{"formula": "Sr2TiMoO6", "sg": "I4/m", "xc": "vdW-DF2", "total spin moment [μB/formula unit]": 0.00}
{"formula": "potassium orthosilicate", "sg": "P4_2/nmc", "xc": "DFT (r2SCAN)", "total magnetic moment [μB per formula unit]": 0.00}
{"formula": "ScSbNi2O6", "sg": "R3", "xc": "r2SCANh", "remark": "not the ground state", "net magnetic moment [μB per formula unit]": 4.0}
{"formula": "sodium chromium fluoride (Na2CrF4)", "sg": "P2_1/c", "xc": "DFT (PBEsol)", "magnetic moment per formula unit [μB]": 4.00}